Simulation summary

Q: What does r²SCAN+rVV10 give for orthorhombic Ba3In2Sb4 in Pnnm, No. 58?
A: The bandgap pressure coefficient αP is 11.1 meV/GPa, the calculated V(dE_g/dV) is -0.34 eV, the calculated dE_g^dir/d ln V is -0.34 eV and the bulk modulus B is 30.6 GPa.

Task: estimate the r²SCAN+rVV10 result for C10H18O4 in P-1.
Answer: bandgap pressure coefficient αP -113 meV/GPa, calculated V(dE_g/dV) 1.44 eV, calculated dE_g^dir/d ln V 1.18 eV and bulk modulus B 12.8 GPa

Q: What does r²SCAN+U give for orthorhombic Ni5O8 in Imm2, No. 44?
A: The bandgap pressure coefficient αP is 3.3 meV/GPa, the calculated V(dE_g/dV) is -0.50 eV, the calculated dE_g^dir/d ln V is -1.16 eV, the d ln M/d ln V is 1.03 and the bulk modulus B is 152 GPa.

Task: estimate the r²SCAN result for hexagonal KLiSO4.
Answer: bandgap pressure coefficient αP 88.7 meV/GPa, calculated V(dE_g/dV) -3.51 eV, calculated dE_g^dir/d ln V -3.76 eV and bulk modulus B 39.5 GPa

Task: estimate the r²SCAN+U result for MgFeGe2O6 in C2/c.
Answer: bandgap pressure coefficient αP -4.6 meV/GPa, calculated V(dE_g/dV) 0.58 eV, calculated dE_g^dir/d ln V 0.58 eV, d ln M/d ln V 0.02 and bulk modulus B 128 GPa

Q: What does r²SCAN+rVV10 give for orthorhombic AlPSe2S2 in P222, No. 16?
A: The bandgap pressure coefficient αP is -6.1 meV/GPa, the calculated V(dE_g/dV) is 0.06 eV, the calculated dE_g^dir/d ln V is 0.33 eV and the bulk modulus B is 10.3 GPa.

Task: estimate the r²SCAN+U result for monoclinic Ca2CoTeO6 in P21/c, No. 14.
Answer: bandgap pressure coefficient αP 20.8 meV/GPa, calculated V(dE_g/dV) -3.06 eV, calculated dE_g^dir/d ln V -3.06 eV, d ln M/d ln V 0.02 and bulk modulus B 147 GPa

Q: What does r²SCAN give for SrGe2O3S2 in P21/c?
A: The bandgap pressure coefficient αP is 57.9 meV/GPa, the calculated V(dE_g/dV) is -2.39 eV, the calculated dE_g^dir/d ln V is -2.37 eV and the bulk modulus B is 41.3 GPa.

Task: estimate the r²SCAN+U result for rhombohedral ordered Mg0.5Zn0.5MnO3 in R3, No. 146.
Answer: bandgap pressure coefficient αP 16.9 meV/GPa, calculated V(dE_g/dV) -3.09 eV, calculated dE_g^dir/d ln V -3.18 eV, d ln M/d ln V 0.43 and bulk modulus B 183 GPa

Q: What does r²SCAN give for orthorhombic Ca5Al2Ge2N8 in Pbcn, No. 60?
A: The bandgap pressure coefficient αP is 45.2 meV/GPa, the calculated V(dE_g/dV) is -5.77 eV, the calculated dE_g^dir/d ln V is -5.77 eV and the bulk modulus B is 128 GPa.

Q: What does r²SCAN+rVV10 give for Sb2P4O13 in C2/c?
A: The bandgap pressure coefficient αP is 34.1 meV/GPa, the calculated V(dE_g/dV) is -1.36 eV, the calculated dE_g^dir/d ln V is -1.67 eV and the bulk modulus B is 39.9 GPa.

Q: What does r²SCAN+rVV10 give for orthorhombic GaSnON in Pca21, No. 29?
A: The bandgap pressure coefficient αP is -211 meV/GPa, the calculated V(dE_g/dV) is 7.71 eV, the calculated dE_g^dir/d ln V is 7.71 eV and the bulk modulus B is 36.5 GPa.

Q: What does r²SCAN give for monoclinic Ca3Al2N4 in C2/c, No. 15?
A: The bandgap pressure coefficient αP is -0.1 meV/GPa, the calculated V(dE_g/dV) is 0.01 eV, the calculated dE_g^dir/d ln V is 0.01 eV and the bulk modulus B is 120 GPa.

Q: What does r²SCAN+rVV10 give for anti-Ruddlesden-Popper Sr4P2O?
A: The bandgap pressure coefficient αP is -24.5 meV/GPa, the calculated V(dE_g/dV) is 1.38 eV, the calculated dE_g^dir/d ln V is 1.40 eV and the bulk modulus B is 56.2 GPa.

Task: estimate the r²SCAN result for monoclinic CaLa2B10O19 in C2, No. 5.
Answer: bandgap pressure coefficient αP 60.6 meV/GPa, calculated V(dE_g/dV) -6.83 eV, calculated dE_g^dir/d ln V -6.65 eV and bulk modulus B 113 GPa

Task: estimate the r²SCAN result for cubic KTl2AlF6 in Fm-3m, No. 225.
Answer: bandgap pressure coefficient αP -7.7 meV/GPa, calculated V(dE_g/dV) 0.38 eV, calculated dE_g^dir/d ln V 0.38 eV and bulk modulus B 48.9 GPa

Q: What does r²SCAN give for monoclinic Pb2Ti4O9F2 in C2/m, No. 12?
A: The bandgap pressure coefficient αP is 1.7 meV/GPa, the calculated V(dE_g/dV) is -0.22 eV, the calculated dE_g^dir/d ln V is -1.26 eV and the bulk modulus B is 124 GPa.

Task: estimate the r²SCAN result for orthorhombic Sr2CaAlO4F in Fmmm, No. 69.
Answer: bandgap pressure coefficient αP 85.9 meV/GPa, calculated V(dE_g/dV) -9.07 eV and bulk modulus B 106 GPa

Task: estimate the r²SCAN result for Mo2O4(P2O7) in Pnma.
Answer: bandgap pressure coefficient αP -4.6 meV/GPa, calculated V(dE_g/dV) 0.11 eV, calculated dE_g^dir/d ln V 0.31 eV and bulk modulus B 24.6 GPa

Task: estimate the r²SCAN+rVV10 result for triclinic BaAu2F12 in P1, No. 1.
Answer: bandgap pressure coefficient αP -71.3 meV/GPa, calculated V(dE_g/dV) 1.45 eV, calculated dE_g^dir/d ln V 1.45 eV and bulk modulus B 20.4 GPa

Q: What does r²SCAN+rVV10 give for tetragonal Ba4BiPO in I4mm, No. 107?
A: The bandgap pressure coefficient αP is -39.8 meV/GPa, the calculated V(dE_g/dV) is 1.52 eV, the calculated dE_g^dir/d ln V is 1.52 eV and the bulk modulus B is 38.3 GPa.

Task: estimate the r²SCAN result for NaBC4O8 in Cmcm.
Answer: bandgap pressure coefficient αP -47.7 meV/GPa, calculated V(dE_g/dV) 0.91 eV, calculated dE_g^dir/d ln V 0.82 eV and bulk modulus B 19.1 GPa

Task: estimate the r²SCAN result for monoclinic Ba2Ag(BO3)2 in C2/m, No. 12.
Answer: bandgap pressure coefficient αP 0.1 meV/GPa, calculated V(dE_g/dV) 0.00 eV, calculated dE_g^dir/d ln V -0.66 eV, d ln M/d ln V -0.52 and bulk modulus B 58.5 GPa

Task: estimate the r²SCAN+rVV10 result for hexagonal KZnSb in P63/mmc, No. 194.
Answer: bandgap pressure coefficient αP 131 meV/GPa, calculated V(dE_g/dV) -3.36 eV, calculated dE_g^dir/d ln V -3.36 eV and bulk modulus B 25.6 GPa